Computed values

Calculations on rock-salt GeS (space group Fm-3m) with PET-OMat-S (machine-learned potential) yield a volume of the unit cell of 160.7 Å³ and a number of formula units Z of 4.
With B3PW91, we obtain for MgZrN2 (space group R-3m) a unit cell volume (hexagonal axes) of 137.2 Å³ and a number of atoms in the cell of 12.
With LDA, we obtain for HfHgCu4 (space group F-43m) a volume of the conventional unit cell of 320.7 Å³ and a number of formula units Z of 4.
With PET-OMat-S (machine-learned potential), we obtain for ordered Hf0.5Ti1.5CN (space group Pmm2) a volume of the unit cell (8 atoms) of 84.24 Å³.
With MACE-MPA-0 (machine-learned potential), we obtain for V4InZnC2 (space group P-6m2) a unit cell volume of 102.7 Å³, a number of formula units Z of 1 and a volume per atom of 12.84 Å³.
With AM05, we obtain for Au2AgSn2 (space group P-3m1) a volume of the unit cell of 109.1 Å³ and a number of formula units Z of 1.
With HSE06, we obtain for BaSr2Te2S (space group C2/c) a unit-cell volume (24 atoms) of 868.4 Å³ and a volume per atom of 36.18 Å³.
With r2SCAN, we obtain for Sc6N5 (space group C2/m) a unit cell volume (Z = 2) of 276.1 Å³.
Calculations on Li4Tl2BiSb (space group P4/mmm) with PBE yield a unit cell volume of 181.1 Å³, a number of formula units Z of 1 and a volume per atom of 22.64 Å³.
Calculations on thortveitite-type Sc2Ge2O7 (space group C2/m) with HSE06 yield a conventional cell volume (Z = 2) of 274.0 Å³.
Calculations on MnPdAl2 (space group P4/mmm) with PBEsol yield a volume of the unit cell of 53.42 Å³, a number of atoms in the cell of 4 and a volume per atom of 13.36 Å³.
Calculations on Ag2CuSn (space group P3m1) with PET-MAD-S 1.6 (machine-learned potential) yield a unit-cell volume (4 atoms) of 72.19 Å³.
Calculations on MoSSe (space group P3m1) with optB88-vdW yield a unit-cell volume of 58.65 Å³ and a number of formula units Z of 1.
With LDA, we obtain for SnPbSe2 (space group P4/mmm) a unit-cell volume of 105.1 Å³ and a number of atoms in the cell of 4.
With r2SCAN, we obtain for AgCr2F7 (space group Imma) a unit cell volume of 564.4 Å³ and a number of atoms in the cell of 40.
With r²SCAN+rVV10, we obtain for Ca2Mn2Rh2As3P (space group C2) a unit-cell volume of 334.9 Å³ and a number of formula units Z of 2.
Calculations on BeDyFe12 (space group Fm-3c) with PBE yield a unit cell volume of 1443 Å³, a number of formula units Z of 8 and a volume per atom of 12.88 Å³.
Calculations on ordered PtSi0.5Sn0.5 (space group Fdd2) with HSE06 yield a unit-cell volume of 1126 Å³ and a number of atoms in the cell of 64.
Calculations on UPdAs (space group C2/m) with r2SCAN yield a volume of the conventional unit cell of 250.6 Å³ and a number of formula units Z of 4.
With PBE, we obtain for C40 CrSi2 a unit cell volume (9 atoms) of 107.0 Å³.
With HSE06, we obtain for Cd3Zn4Se7 (space group R3) a cell volume V (hexagonal axes, 42 atoms) of 1071 Å³.
Calculations on AuInGeSe2S2 (space group C2) with PET-OMat-S (machine-learned potential) yield a volume of the unit cell (14 atoms) of 357.9 Å³.
Calculations on La5NO2SeS3 (space group Cm) with SevenNet-0 (machine-learned potential) yield a conventional cell volume of 1090 Å³, a number of formula units Z of 4 and a volume per atom of 22.71 Å³.
With r²SCAN+rVV10, we obtain for CoNiZn2 (space group P4/mmm) a unit cell volume of 46.95 Å³, a number of atoms in the cell of 4 and a volume per atom of 11.74 Å³.
Calculations on chalcopyrite CuBSe2 (space group I-42d) with r²SCAN+rVV10 yield a unit cell volume (Z = 4) of 267.4 Å³.
Calculations on rhombohedral GeSe (space group R3m) with r2SCAN (remark: doubtful: it relaxed to a cell whose proportions differ from the given one's by over 8%) yield a unit cell volume (hexagonal axes) of 142.0 Å³ and a number of formula units Z of 3.
With r²SCAN+rVV10, we obtain for CsAg2ZrCl8 (space group P-1) a cell volume V (Z = 1) of 324.5 Å³.
Calculations on PtGe (space group P213) with SevenNet-0 (machine-learned potential) yield a unit cell volume of 133.5 Å³ and a number of atoms in the cell of 8.
With r2SCAN, we obtain for Ba3In2O6 (space group I4/mmm) a unit-cell volume of 382.4 Å³ and a number of formula units Z of 2.
Calculations on Cu2ZnGeTe4 (space group I-4) with r²SCAN+rVV10 yield a cell volume V of 428.2 Å³ and a number of atoms in the cell of 16.
Calculations on zinc-blende BP (space group F-43m) with LDA yield a volume of the conventional unit cell of 90.54 Å³ and a number of atoms in the cell of 8.
With r2SCAN, we obtain for Hf2CBi (space group P63/mmc) a volume of the conventional unit cell (8 atoms) of 144.9 Å³.